Simulation summary

## VO₃ in C2/m, monoclinic
r2SCAN+rVV10 results
isochoric heat capacity (50 K): 16.4 J/(mol K)
isochoric heat capacity (100 K): 34.4 J/(mol K)
isochoric heat capacity (200 K): 58.8 J/(mol K)
isochoric heat capacity (298 K): 72.0 J/(mol K)
isochoric heat capacity (600 K): 89.2 J/(mol K)
isochoric heat capacity (1000 K): 95.2 J/(mol K)

## Pb2OF2 in P42/nmc
DFT-r2SCAN results
isochoric heat capacity (50 K): 44.5 J/(mol K)
isochoric heat capacity (100 K): 78.5 J/(mol K)
isochoric heat capacity (200 K): 105.5 J/(mol K)
isochoric heat capacity (298 K): 114.5 J/(mol K)
isochoric heat capacity (600 K): 122.0 J/(mol K)
isochoric heat capacity (1000 K): 123.5 J/(mol K)

## monoclinic TbO₂H
DFT-r2SCAN results
isochoric heat capacity (50 K): 11.2 J/(mol K)
isochoric heat capacity (100 K): 29.6 J/(mol K)
isochoric heat capacity (200 K): 57.2 J/(mol K)
isochoric heat capacity (298 K): 71.2 J/(mol K)
isochoric heat capacity (600 K): 85.2 J/(mol K)
isochoric heat capacity (1000 K): 90.0 J/(mol K)

## Ge2TeSe in Pmc21
r2SCAN+rVV10 results
isochoric heat capacity (50 K): 48.8 J/(mol K)
isochoric heat capacity (100 K): 80.0 J/(mol K)
isochoric heat capacity (200 K): 94.0 J/(mol K)
isochoric heat capacity (298 K): 97.2 J/(mol K)
isochoric heat capacity (600 K): 99.2 J/(mol K)
isochoric heat capacity (1000 K): 99.6 J/(mol K)

## Cu₇YO₁₂ in Im3̄, cubic
DFT-r2SCAN results
isochoric heat capacity (50 K): 34 J/(mol K)
isochoric heat capacity (100 K): 132 J/(mol K)
isochoric heat capacity (200 K): 290 J/(mol K)
isochoric heat capacity (298 K): 376 J/(mol K)
isochoric heat capacity (600 K): 462 J/(mol K)
isochoric heat capacity (1000 K): 484 J/(mol K)

## beta-FeNaO₂
r2SCAN+U results
isochoric heat capacity (50 K): 12.8 J/(mol K)
isochoric heat capacity (100 K): 35.6 J/(mol K)
isochoric heat capacity (200 K): 64.8 J/(mol K)
isochoric heat capacity (298 K): 79.2 J/(mol K)
isochoric heat capacity (600 K): 93.6 J/(mol K)
isochoric heat capacity (1000 K): 97.2 J/(mol K)
experimental value: FeNaO2 (phase not stated): heat capacity 84.24 J/(mol K) (296.11 K)

## InPtF₆ in P1̄, triclinic
DFT-r2SCAN results
isochoric heat capacity (50 K): 41.6 J/(mol K)
isochoric heat capacity (100 K): 90.4 J/(mol K)
isochoric heat capacity (200 K): 144.8 J/(mol K)
isochoric heat capacity (298 K): 168.8 J/(mol K)
isochoric heat capacity (600 K): 190.4 J/(mol K)
isochoric heat capacity (1000 K): 196.0 J/(mol K)

## C15 Ir₂Sr
DFT-r2SCAN results
isochoric heat capacity (50 K): 35.7 J/(mol K)
isochoric heat capacity (100 K): 59.7 J/(mol K)
isochoric heat capacity (200 K): 70.5 J/(mol K)
isochoric heat capacity (298 K): 72.9 J/(mol K)
isochoric heat capacity (600 K): 74.4 J/(mol K)
isochoric heat capacity (1000 K): 74.7 J/(mol K)